| crystal | space group | method | remark | magnetic moment [μB per formula unit] |
|---|---|---|---|---|
| CrSn4 | Im-3m | HISS | another spin order may be lower | 3.32 |
| ZrNb2SiC | Cmcm | r2SCAN meta-GGA | - | 0.00 |
| NaLaNi6O8 | R-3 | PBE+U | - | 0.00 |
| NbCoPb | P-62m | OFR2 | another spin order may be lower | 0.64 |
| RbAlSe2 | I-42d | r2SCAN+rVV10 | - | 0.00 |
| BaCo2(AsO4)2 | R-3 | r2SCAN meta-GGA | the magnetic order is undecided | 6.00 |
| pyrite-type MnS2 | - | r2SCAN meta-GGA | - | 0.00 |
| MnFe3 | P4/mmm | r2SCAN meta-GGA | other calculations of this phase find no net moment | 7.55 |
| Heusler MgNi2Sn | - | r2SCAN meta-GGA | - | 0.00 |
| LiNiO2 | C2/m | r2SCAN+U | - | 0.00 |
| Li3Mn2Nb3O12 | R3 | r2SCAN meta-GGA | the magnetic order is undecided | 2.0 |
| CuGeAsTe | Pmn21 | r2SCAN+rVV10 | - | 0.00 |
| Zr2Nb7Pb | R-3m | r2SCAN meta-GGA | - | 0.00 |
| Ni2Pt3O8 | R-3m | r2SCAN meta-GGA | - | 0.00 |
| AgInSn2S6 | C2/c | r2SCAN meta-GGA | - | 0.00 |
| CuTlGa3 | P4/nmm | r2SCAN meta-GGA | - | 0.00 |